Simulation summary

Task: estimate the r2SCAN+rVV10 result for MnBi2K3Se6 [C2/m, monoclinic].
Answer: magnetic moment 4.00 μB per formula unit

Task: estimate the HSE06 hybrid DFT result for Mn3Ni2O8 [C2/m, monoclinic].
Answer: magnetic moment 5.00 μB per formula unit

Q: What does r2SCAN meta-GGA give for PtPdK2O4 [Amm2, orthorhombic]?
A: The total magnetic moment is 0.00 μB/formula unit.

Q: What does r2SCAN meta-GGA give for YMnSi2 [P21/m]?
A: The total spin moment is 0.00 μB/formula unit.

Q: What does DFT-LDA give for Co4RuZr [F-43m, cubic] (remark: another spin order may be lower)?
A: The total spin moment per formula unit is 6.08 μB.

Q: What does r2SCAN meta-GGA give for Ga9Fe2 [I4/mmm, tetragonal]?
A: The net magnetic moment is 0.00 μB per formula unit.

Task: estimate the r2SCAN meta-GGA result for ZnRuCo2N [P4/mmm, tetragonal].
Answer: magnetic moment per formula unit 0.00 μB

Q: What does r2SCAN+rVV10 give for Pr4SiSe3 [I4/mmm, tetragonal] (remark: 4f moments left out)?
A: The magnetic moment per formula unit is 0.00 μB.

Task: estimate the r2SCAN+rVV10 result for SnIn2Te [Cmcm, orthorhombic].
Answer: total magnetic moment 0.00 μB per formula unit

Task: estimate the r2SCAN+U result for Sn3CoLi2O8 [R-3m, rhombohedral].
Answer: net magnetic moment 0.00 μB per formula unit

Q: What does HSE06 hybrid DFT give for MnCdO2 [P3m1, trigonal] (remark: not the ground state)?
A: The magnetic moment per formula unit is 4.99 μB.

Task: estimate the r2SCAN meta-GGA result for La2NiAgSn2 [P3m1].
Answer: net moment per formula unit 0.00 μB